First-principles data

PdNi (No. 74) was studied in PBEsol, where its volume of the unit cell (16 atoms) equals 202.7 Å³.
In5P3Sb2 (I-4m2) was studied in r2SCAN, where its volume of the unit cell equals 585.4 Å³, its number of atoms in the cell equals 20 and its volume per atom equals 29.27 Å³.
Within MACE-MPA-0 (machine-learned potential), CsCl-type AlRu is found to have a volume of the unit cell (Z = 1) of 27.25 Å³.
Cs₄NiPtSb₄ (No. 12) was studied in r2SCAN, where its volume of the unit cell (20 atoms) equals 780.0 Å³.
Within AM05, Nb6CuAsP (P-6) is found to have a volume of the unit cell of 144.2 Å³ and a number of formula units Z of 1.
Within r2SCAN, NiTiN₂ (No. 122) is found to have a volume of the unit cell (16 atoms) of 180.5 Å³.
Mg3STe2 (P-3m1) was studied in PBEsol, where its volume of the unit cell equals 137.1 Å³ and its number of atoms in the cell equals 6.
Within r2SCAN, MnCo₃Ge₂ (No. 164) is found to have a volume of the unit cell of 70.26 Å³, a number of atoms in the cell of 6 and a volume per atom of 11.71 Å³.
CuCoIn₂Se₅ (No. 14) was studied in r2SCAN+rVV10, where its volume of the unit cell equals 829.8 Å³ and its number of atoms in the cell equals 36.
CaZnOS (calcium zinc oxysulfide) (No. 186) was studied in r2SCAN+rVV10, where its volume of the unit cell (8 atoms) equals 136.4 Å³.
Within mBEEF, B2 LuZn is found to have a volume of the unit cell (Z = 1) of 42.18 Å³.
Within PBEsol, MgPd4Pt4 (I4/mmm) is found to have a volume of the unit cell of 266.3 Å³, a number of atoms in the cell of 18 and a volume per atom of 14.79 Å³.